crystal, space group, case, method, lattice thermal conductivity within one 100 nm grain (a) [W/(m K)], lattice thermal conductivity within one 100 nm grain (b) [W/(m K)], lattice thermal conductivity within one 100 nm grain (c) [W/(m K)]
CaMg6NiO8, #123, evaluated at temperature T = 600 K, r2SCAN+U, 5.4, 5.4, 4.3
As4BeCdSn2, #82, evaluated at temperature T = 300 K, r2SCAN+rVV10, 5.3, 5.3, 3.9
B4O7Pb, #31, evaluated at temperature T = 600 K, DFT (r2SCAN), 3.6, 5.0, 4.7
BiFeO6Pt, #163, evaluated at temperature T = 600 K, r2SCAN+U, 4.1, 4.1, 4.3